{"compound": "Cs2CmNb2O7", "space_group": "Cmcm", "method": "DFT (r2SCAN)", "conventional cell volume [Å³]": 776.2, "number of atoms in the cell": 48, "volume per atom [Å³]": 16.17}
{"compound": "In3Zr10Sb3", "space_group": "P-62m", "method": "DFT (r2SCAN)", "conventional cell volume (Z = 1) [Å³]": 362.9, "volume per atom [Å³]": 22.68}
{"compound": "BaSrSnGeN4", "space_group": "I-4", "method": "DFT (PBEsol)", "conventional cell volume [Å³]": 259.8, "number of atoms in the cell": 16}
{"compound": "elpasolite AlKCs2F6", "space_group": "Fm-3m", "method": "DFT (r2SCAN)", "conventional cell volume (Z = 4) [Å³]": 697.2, "volume per atom [Å³]": 17.43}
{"compound": "Co5Cu3", "space_group": "P-6m2", "method": "PET-OMat-S (machine-learned potential)", "conventional cell volume (8 atoms) [Å³]": 89.61}
{"compound": "Mg3CdS3Se", "space_group": "Amm2", "method": "PET-OMat-S+D3(BJ) (machine-learned potential)", "conventional cell volume [Å³]": 380.5, "number of formula units Z": 2}
{"compound": "C9H5F3MoO3", "space_group": "P1", "method": "rVV10", "conventional cell volume [Å³]": 245.4, "number of formula units Z": 1}
{"compound": "ScSbO4", "space_group": "P2_1/c", "method": "PET-MAD-S 1.6+D3(BJ) (machine-learned potential)", "conventional cell volume (Z = 2) [Å³]": 140.8}
{"compound": "In2Ti3Se6", "space_group": "C2/m", "method": "DFT (PBEsol)", "conventional cell volume [Å³]": 499.8, "number of atoms in the cell": 22}
{"compound": "La2RbC6O6N6Cl", "space_group": "P6_3/m", "method": "r2SCAN+rVV10", "conventional cell volume (44 atoms) [Å³]": 573.3, "volume per atom [Å³]": 13.03}
{"compound": "MoHfP2", "space_group": "Imm2", "method": "DFT (PBEsol)", "conventional cell volume [Å³]": 126.0, "number of formula units Z": 2, "volume per atom [Å³]": 15.75}
{"compound": "WCaSr2O6", "space_group": "P2_1/c", "method": "DFT (r2SCAN)", "conventional cell volume [Å³]": 277.0, "number of formula units Z": 2}
{"compound": "HgRbI3", "space_group": "Ama2", "method": "r2SCAN+rVV10", "conventional cell volume (20 atoms) [Å³]": 905.6}
{"compound": "Fe3As", "space_group": "Pm-3n", "method": "MS-PBEl", "conventional cell volume [Å³]": 96.99, "number of atoms in the cell": 8}
{"compound": "Pd2Ba2BBr2", "space_group": "I4/mmm", "method": "r2SCAN+rVV10", "conventional cell volume (Z = 2) [Å³]": 356.9}
{"compound": "Ca5MgNi4", "space_group": "C2/m", "method": "DFT (r2SCAN)", "conventional cell volume (Z = 2) [Å³]": 502.0}
{"compound": "Y3Ca3As2PS3", "space_group": "Cm", "method": "DFT (r2SCAN)", "conventional cell volume [Å³]": 574.8, "number of atoms in the cell": 24}
{"compound": "PbGeCSi", "space_group": "R3m", "method": "PET-OMat-S (machine-learned potential)", "conventional cell volume (hexagonal axes) [Å³]": 245.4, "number of formula units Z": 3}
{"compound": "TiGeC2", "space_group": "P3m1", "method": "SevenNet-l3i5 (machine-learned potential)", "conventional cell volume [Å³]": 51.13, "number of formula units Z": 1}
{"compound": "Cu2BaO2", "space_group": "I4_1/amd", "method": "AM05", "conventional cell volume [Å³]": 325.8, "number of atoms in the cell": 20}
{"compound": "Ti2GeO6", "space_group": "C2", "method": "SevenNet-l3i5+D3(BJ) (machine-learned potential)", "conventional cell volume [Å³]": 296.4, "number of formula units Z": 2}
{"compound": "AlNaTe2", "space_group": "R-3m", "method": "r2SCAN+rVV10", "conventional cell volume (hexagonal axes) [Å³]": 320.5, "number of formula units Z": 3}
{"compound": "NiAs-type MoN", "space_group": "P63/mmc", "method": "PET-MAD-S 1.6 (machine-learned potential)", "conventional cell volume (Z = 2) [Å³]": 40.00}
{"compound": "dilead trioxide", "space_group": "P6_3", "method": "DFT (r2SCAN)", "conventional cell volume (Z = 2) [Å³]": 196.8, "volume per atom [Å³]": 19.68}